Task: estimate the DFT-r2SCAN result for Heusler Ni₂TiIn.
Answer: energy below which phonons contribute half of the electrical resistivity at 77 K 7.4 meV

Q: What does DFT-r2SCAN give for As5 S1 Sc6 (C2/m, #12)?
A: The energy below which phonons contribute half of the electrical resistivity at 77 K is 23 meV.

Q: What does PBEsol + spin-orbit coupling give for La3 Ni1 Pd2 Sn3 (P-62m, #189)?
A: The energy below which phonons contribute half of the electrical resistivity at 77 K is 11 meV.

Task: estimate the PBEsol + spin-orbit coupling result for insizwaite (PtBi₂).
Answer: energy below which phonons contribute half of the electrical resistivity at 77 K 7.7 meV

Task: estimate the PBEsol + spin-orbit coupling result for Ag1 Au4 Mg2 Zn1 (P4/mmm, #123).
Answer: energy below which phonons contribute half of the electrical resistivity at 77 K 7.1 meV

Q: What does DFT-r2SCAN give for Pd1 Si3 Sr1 (I4mm, #107)?
A: The energy below which phonons contribute half of the electrical resistivity at 77 K is 15 meV.

Q: What does PBEsol + spin-orbit coupling give for Ba2 Cu1 Ir1 (R3m, #160)?
A: The energy below which phonons contribute half of the electrical resistivity at 77 K is 7.8 meV.

Task: estimate the DFT-r2SCAN result for Pd5 Se1 Zn1 (P4/mmm, #123).
Answer: energy below which phonons contribute half of the electrical resistivity at 77 K 8.3 meV

Task: estimate the DFT-r2SCAN result for Ti5C4O (R-3m).
Answer: energy below which phonons contribute half of the electrical resistivity at 77 K 24 meV

Q: What does DFT-r2SCAN give for beta1-Cu3Al (Fm-3m)?
A: The energy below which phonons contribute half of the electrical resistivity at 77 K is 9.7 meV.

Q: What does PBEsol + spin-orbit coupling give for B20 RhSn?
A: The energy below which phonons contribute half of the electrical resistivity at 77 K is 13 meV.

Task: estimate the DFT-r2SCAN result for Ag2 Ge2 La1 Sr1 (P-3m1, #164).
Answer: energy below which phonons contribute half of the electrical resistivity at 77 K 10 meV